Calculated properties

Conduction electrons in As₂SeS₂ (P2₁/c, No. 14) was studied in HSE06 + spin-orbit coupling, where its maximum S²σ/τ at 300 K equals 4.2 ×10¹⁰ W/(m K² s), its maximum S²σ/τ at 600 K equals 11 ×10¹⁰ W/(m K² s) and its maximum S²σ/τ at 900 K equals 17 ×10¹⁰ W/(m K² s). Conduction electrons in monoclinic Rb₂KInF₆ was studied in HSE06 + spin-orbit coupling, where its maximum S²σ/τ at 300 K equals 3.1 ×10¹⁰ W/(m K² s), its maximum S²σ/τ at 600 K equals 8.6 ×10¹⁰ W/(m K² s) and its maximum S²σ/τ at 900 K equals 16 ×10¹⁰ W/(m K² s). Within r2SCAN + spin-orbit coupling, conduction electrons in BaCuSF (P4/nmm, No. 129) is found to have a peak τ-scaled power factor σS²/τ at 900 K under the constraint abs(S) ≥ 100 μV K⁻¹ of 18 ×10¹⁰ W/(m K² s). Within r2SCAN + spin-orbit coupling, holes in Ag₂SiTe₃ (Cmc2₁, No. 36) (remark: The undoped crystal's own electrons and holes change the coefficient by 10 μV/K or more up to 10¹⁹ per cm³ at 900 K, and the second set's often at heavier doping and lower temperature too. Those values hang on the gap, and on giving electrons and holes the same relaxation time. r2SCAN usually makes a gap too narrow. HSE06 gives these bands a gap of 1.12 eV) is found to have a maximum S²σ/τ at 300 K of 8.0 ×10¹⁰ W/(m K² s), a maximum S²σ/τ at 600 K of 20 ×10¹⁰ W/(m K² s) and a maximum S²σ/τ at 900 K of 29 ×10¹⁰ W/(m K² s).